At the r2SCAN level, Au2Sc5Sb (I4/mcm) shows an occupation n_3d per Sc atom of 1.9, an occupied Sc 3d band center relative to the Fermi level of -1.61 eV, an occupation n_5d per Au atom of 9.5, an occupied Au 5d band center relative to the Fermi level of -5.32 eV, an occupation n_5s per Sb atom of 1.6 and an occupied Sb 5s band center relative to the Fermi level of -10.03 eV.
According to r2SCAN, HfYb2H8 (Imm2) has an occupation n_5d per Yb atom of 1.8, an Yb 5d-band center vs. VBM (occupied states) of -5.33 eV, an occupation n_4f per Yb atom of 13.8, an Yb 4f-band center vs. VBM (occupied states) of -0.28 eV, an occupation n_5d per Hf atom of 2.9 and a Hf 5d-band center vs. VBM (occupied states) of -4.68 eV.
At the r2SCAN level, Sn2Li4Na3 (P-3m1) shows an occupation n_5s per Sn atom of 1.6, an occupied Sn 5s band center relative to the Fermi level of -6.66 eV, an occupation n_5p per Sn atom of 4.0 and an occupied Sn 5p band center relative to the Fermi level of -1.15 eV.
According to r2SCAN+U, Cu2CeRbF8 (I422) has an occupation n_3d per Cu atom of 9.2, a Cu 3d-band center vs. VBM (occupied states) of -3.20 eV, an occupation n_2p per F atom of 5.6 and a F 2p-band center vs. VBM (occupied states) of -5.19 eV.
At the r2SCAN level, Sn2Ga3IrSc3 (P-62m) shows an occupation n_3d per Sc atom of 1.9, an occupied Sc 3d band center relative to the Fermi level of -2.30 eV, an occupation n_5d per Ir atom of 8.0, an occupied Ir 5d band center relative to the Fermi level of -3.40 eV, an occupation n_4s per Ga atom of 1.1 and an occupied Ga 4s band center relative to the Fermi level of -7.36 eV.
According to r2SCAN, Co4TaYB4 (P4/mmm) has an occupation n_2p per B atom of 2.6 and an occupied B 2p band center relative to the Fermi level of -3.90 eV.
At the r2SCAN+U level, VPbF5 (I4/m) shows an occupation n_2p per F atom of 5.6 and a F 2p-band center vs. VBM (occupied states) of -5.03 eV.
According to r2SCAN+rVV10, RaN2H14B2 (Pnc2) has an occupation n_2p per B atom of 2.9, a B 2p-band center vs. VBM (occupied states) of -1.12 eV, an occupation n_2p per N atom of 4.4, a N 2p-band center vs. VBM (occupied states) of -3.40 eV, an occupation n_1s per H atom of 0.8 and a H 1s-band center vs. VBM (occupied states) of -3.04 eV.
According to r2SCAN, Ga2CoSm (Cmmm) has an occupation n_5d per Sm atom of 2.1, an occupied Sm 5d band center relative to the Fermi level of -2.16 eV, an occupation n_3d per Co atom of 7.9, an occupied Co 3d band center relative to the Fermi level of -1.85 eV, an occupation n_4s per Ga atom of 1.1 and an occupied Ga 4s band center relative to the Fermi level of -6.57 eV.
At the r2SCAN level, MgLa3C4 (C2/m) shows an occupation n_5d per La atom of 2.2, an occupied La 5d band center relative to the Fermi level of -2.48 eV, an occupation n_4f per La atom of 0.2, an occupied La 4f band center relative to the Fermi level of -2.04 eV, an occupation n_2p per C atom of 3.1 and an occupied C 2p band center relative to the Fermi level of -4.34 eV.
According to r2SCAN, Cu3Bi (Pm-3m) has an occupation n_3d per Cu atom of 9.8, an occupied Cu 3d band center relative to the Fermi level of -3.12 eV, an occupation n_6s per Bi atom of 1.8, an occupied Bi 6s band center relative to the Fermi level of -11.46 eV, an occupation n_6p per Bi atom of 3.9 and an occupied Bi 6p band center relative to the Fermi level of -4.18 eV.
According to r2SCAN+rVV10, PuSc2Cl6 (C2/m) has an occupation n_3d per Sc atom of 1.6, a Sc 3d-band center vs. VBM (occupied states) of -3.41 eV, an occupation n_6d per Pu atom of 1.8, a Pu 6d-band center vs. VBM (occupied states) of -3.80 eV, an occupation n_5f per Pu atom of 5.5 and a Pu 5f-band center vs. VBM (occupied states) of -0.97 eV.
According to r2SCAN, PdBa3Na2 (Cmmm) has an occupation n_5p per Ba atom of 6.0, an occupied Ba 5p band center relative to the Fermi level of -14.50 eV, an occupation n_4d per Pd atom of 9.7 and an occupied Pd 4d band center relative to the Fermi level of -2.96 eV.
According to r2SCAN, Nb2Ni2In (P4/mbm) has an occupation n_5p per In atom of 2.4 and an occupied In 5p band center relative to the Fermi level of -3.51 eV.
According to r2SCAN, CsTa3O6(SeO3)2 (P-3m1) has an occupation n_2p per O atom of 4.9 and an O 2p-band center vs. VBM (occupied states) of -2.46 eV.
At the r2SCAN level, VBa2S3F2 (Pnma) shows an occupation n_2p per F atom of 5.7 and a F 2p-band center vs. VBM (occupied states) of -4.60 eV.